DFT results

Formula & Symmetry & Theory & Lowest optical phonon at the zone centre (negative if imaginary) [cm⁻¹] & Mean linear thermal expansion coefficient at 300 K [10⁻⁶/K] & Mean Grüneisen parameter at 300 K & Heat capacity at constant pressure at 300 K [J/(mol K)] & Entropy at 298.15 K [J/(mol K)] \\
\hline
CuMoHf2 & Fm-3m & DFT (r2SCAN) & 145.6 & 7.846 & 1.580 & 98.96 & 150.88 \\
Mg2AsN3 & Cmc21 & DFT (r2SCAN) & 189.8 & 4.390 & 0.792 & 102.96 & 83.76 \\
LaCaPTe & R3m & DFT-PBEsol & 95.93 & 11.64 & 1.396 & 96.48 & 146.40 \\
Al2InSb3 & Pmn21 & PET-OMAD-S (machine-learned potential) & 34.60 & 3.869 & 0.443 & 139.92 & 225.06 \\
ordered Ga0.4Al0.6As & Imm2 & DFT-PBEsol & 67.47 & 4.229 & 0.551 & 45.16 & 60.40 \\
PtZrSi & Pnma & DFT-PBEsol & 80.65 & 7.507 & 1.938 & 68.40 & 86.79 \\
LaGe & Pnma & DFT-PBEsol & 71.72 & 10.67 & 1.419 & 50.28 & 81.92 \\
GaSc3N & Pm-3m & DFT-PBEsol & 150.7 & 8.031 & 1.310 & 109.65 & 124.75 \\